Computed values

Cd3Se2Te in P31m, trigonal
functional: PBEsol
volume of the unit cell (Z = 2): 361.8 Å³

AuS (gold monosulfide) in C2/m, monoclinic
functional: LDA
remark: doubtful: it relaxed to a cell whose proportions differ from the given one's by over 8%
volume of the unit cell: 152.2 Å³
number of formula units Z: 4

Cs3AcI6 in R-3c
functional: PBE
unit cell volume (hexagonal axes, 60 atoms): 3632 Å³

Au2Al2C3 in R3m, rhombohedral
functional: PBEsol
conventional cell volume (hexagonal axes): 276.6 Å³
number of formula units Z: 3
volume per atom: 13.17 Å³